First-principles data

Task: estimate the HSE06+D3 result for hexagonal WSeS (tungsten sulfoselenide) (space group No. 187).
Answer: cell volume V 108.2 Å³ and number of atoms in the cell 6

Q: What does DFT-LDA give for tetragonal YGe2 (space group No. 139)?
A: The cell volume V is 120.2 Å³ and the number of atoms in the cell is 6.

Task: estimate the r2SCAN meta-GGA result for monoclinic Rb2HgNp3O12 (space group No. 12).
Answer: cell volume V 645.8 Å³, number of formula units Z 2 and volume per atom 17.94 Å³

Q: What does r2SCAN+D4 give for (PH4)(HF2) (space group P-421m)?
A: The cell volume V (Z = 2) is 146.6 Å³.

Q: What does SevenNet-l3i5 (machine-learned potential) give for rhombohedral RbYIn2Br6 (space group No. 146)?
A: The cell volume V (hexagonal axes, 30 atoms) is 1278 Å³.

Task: estimate the r2SCAN-L result for WP (space group P-6m2).
Answer: cell volume V (2 atoms) 29.27 Å³

Task: estimate the DFT-LDA result for tetragonal ordered In0.25Ga0.75N (space group No. 115).
Answer: cell volume V 98.30 Å³ and number of atoms in the cell 8

Task: estimate the MS2 result for zinc-blende ZnSe (space group F-43m).
Answer: cell volume V 180.7 Å³ and number of formula units Z 4